Computed values

r2SCAN predicts that intermetallic NbAuIn2 in #123 has a D(EF) with spin-orbit interaction of 0.26 per eV per atom.
r2SCAN+rVV10 predicts that Y6PTe3Se2 in #12 has a D(EF) with spin-orbit interaction of 0.38 per eV per atom.
r2SCAN gives intermetallic MnNi6Pt5 in #65 a D(EF) with spin-orbit interaction of 1.07 per eV per atom and an atomisation energy per atom including spin-orbit effects of 4.88 eV atom⁻¹.
r2SCAN gives intermetallic Sr2Pt3Al5 in #36 a D(EF) with spin-orbit interaction of 0.46 per eV per atom.
r2SCAN predicts that intermetallic Y4RhPt3 in #25 has a D(EF) with spin-orbit interaction of 0.68 per eV per atom and an atomisation energy per atom including spin-orbit effects of 5.81 eV atom⁻¹.
r2SCAN gives HoSnGe (holmium tin germanide) in #63 a D(EF) with spin-orbit interaction of 0.40 per eV per atom.
r2SCAN predicts that VSn in P6/mmm has a D(EF) with spin-orbit interaction of 0.41 per eV per atom.
r2SCAN+U gives Ba4CoOs2O12 (barium cobalt osmium oxide) in #166 a D(EF) with spin-orbit interaction of 0.28 per eV per atom.
r2SCAN gives Ta3Nb3Au in P-1 a D(EF) with spin-orbit interaction of 0.85 per eV per atom.
r2SCAN predicts that Au2ZnSb in C2/m has a D(EF) with spin-orbit interaction of 0.35 per eV per atom.
r2SCAN gives Ba2AuSi (barium gold silicide) in #63 a D(EF) with spin-orbit interaction of 0.60 per eV per atom.
r2SCAN gives Sc8Ge3Te4S in #166 a D(EF) with spin-orbit interaction of 0.33 per eV per atom.
r2SCAN gives intermetallic V2WAl in #123 a D(EF) with spin-orbit interaction of 0.58 per eV per atom and an atomisation energy per atom including spin-orbit effects of 5.29 eV atom⁻¹.
r2SCAN+rVV10 gives HfSbSe4 in C2/m a D(EF) with spin-orbit interaction of 0.34 per eV per atom.
r2SCAN predicts that Hf2CN in #166 has a D(EF) with spin-orbit interaction of 0.22 per eV per atom and an atomisation energy per atom including spin-orbit effects of 7.67 eV atom⁻¹.
r2SCAN gives intermetallic Ba2Rh3Sn5 in #72 a D(EF) with spin-orbit interaction of 0.56 per eV per atom.
r2SCAN gives intermetallic TiPtAuZn in #216 a D(EF) with spin-orbit interaction of 0.65 per eV per atom.
r2SCAN gives intermetallic SrIr2Zn3 in #63 a D(EF) with spin-orbit interaction of 0.47 per eV per atom.
r2SCAN+rVV10 predicts that BaPb2Sb2 (barium lead antimonide) in #166 has a D(EF) with spin-orbit interaction of 0.017 per eV per atom.
r2SCAN predicts that Pd5TlP (palladium thallium phosphide) in #123 has a D(EF) with spin-orbit interaction of 0.15 per eV per atom.
r2SCAN predicts that Sc3PtIn2 in Cmmm has a D(EF) with spin-orbit interaction of 0.60 per eV per atom.
r2SCAN+rVV10 gives YScTe2 (yttrium scandium telluride) in #166 a D(EF) with spin-orbit interaction of 0.66 per eV per atom.
r2SCAN gives intermetallic Ca2ScPd4Sn3 in #115 a D(EF) with spin-orbit interaction of 0.46 per eV per atom.
r2SCAN gives MgNiSn in F-43m a D(EF) with spin-orbit interaction of 0.50 per eV per atom.